tetragonal K$_2$GeCl$_6$ [I4/m, No. 87] by TM -> energy of formation -1.54 eV per atom